Calculated properties

1. Ti2NiSn in Ama2: PBE unit cell volume 265.8 Å³, number of atoms in the cell 16
2. Mg2LaScMn4Al2 in C222: AM05 unit cell volume (Z = 2) 352.1 Å³, volume per atom 17.61 Å³
3. β-AgMgSb in P4/nmm: r²SCAN+D4 unit cell volume (6 atoms) 132.5 Å³
4. Al2Se3 in Imm2: LDA unit cell volume 236.7 Å³, number of formula units Z 2, volume per atom 23.67 Å³
5. Mn in P63/mmc: MS0 unit cell volume 40.88 Å³, number of atoms in the cell 4
6. CuAgHgSnS4 in I-4: PET-MAD-S 1.6 (machine-learned potential) unit cell volume (Z = 2) 367.5 Å³
7. PtO2 in Pa-3: PBEsol unit cell volume 118.1 Å³, number of atoms in the cell 12
8. AgIn in Pmma: vdW-DF3-opt1 unit cell volume (4 atoms) 79.32 Å³, volume per atom 19.83 Å³
9. Li6Cd2ZnSi3Se12 in Pc: r²SCAN+rVV10 unit cell volume 1124 Å³, number of formula units Z 2
10. Hf2Ni2P3 in C2/m: r²SCAN unit cell volume (28 atoms) 412.4 Å³
11. Co2Ag2Cu3 in C2/m: PBEsol unit cell volume 178.3 Å³, number of atoms in the cell 14, volume per atom 12.74 Å³
12. B2 PdAl in Pm-3m: rev-vdW-DF2 unit cell volume 28.68 Å³, number of atoms in the cell 2, volume per atom 14.34 Å³
13. Bi3AsTe6 in R3m: HSE06 unit cell volume (hexagonal axes) 1030 Å³, number of atoms in the cell 30
14. In2Al3As5 in Imm2: r²SCAN unit cell volume (20 atoms) 498.3 Å³
15. LaPt2Zn2 in P4/mmm: HSE06 unit cell volume 98.62 Å³, number of formula units Z 1
16. NiGe in P63/mmc: LDA unit cell volume (4 atoms) 53.64 Å³, volume per atom 13.41 Å³